Calculated properties

Crystal, Space group, Functional, Median phonon energy weighted by contribution to the resistivity at 77 K [meV]
intermetallic Ca2Pd2In, C2/c, r2SCAN, 9.8
rhodium platinum antimonide (RhPtSb2), P-3m1, r2SCAN, 7.5
intermetallic CaScPt2, P4/mmm, r2SCAN, 7.6
tungsten phosphide (WP2), C2/m, PBEsol with spin–orbit coupling, 18
intermetallic SrHg2In2, I4/mmm, PBEsol with spin–orbit coupling, 5.0